Computed values

With MACE-MPA-0 (machine-learned potential), we obtain for Sr₂CaB₆O₁₂ (R-3) a shear modulus (VRH average) of 26.98 GPa, a Young's modulus (Voigt–Reuss–Hill average) of 69.85 GPa, an elastic tensor component C11 of 157.6 GPa, an elastic tensor component C12 of 55.72 GPa, an elastic tensor component C13 of 20.86 GPa and an elastic tensor component C33 of 63.79 GPa.

Calculations on the (001) facet of perovskite-type cadmium metagermanate (thickness t = 10.5 Å) with r²SCAN+D3(BJ)-ATM yield a surface EA of 5.22 eV.